crystal & symmetry & case & functional & quadrupole splitting (QS) at the Au site [mm/s] \\
\hline
Au$_2$CuAl & Fm$\bar{3}$m, cubic & 197Au Mössbauer effect & r2SCAN & 0.00 \\